CuGeAsSe (R3m) | r²SCAN | dω/dP of the highest-frequency phonon: 5.6 cm-1/GPa | mode Grüneisen parameter of the highest-frequency phonon: 1.38 | lowest mode Grüneisen constant from 50 cm-1 upwards: -1.4 | K: 70 GPa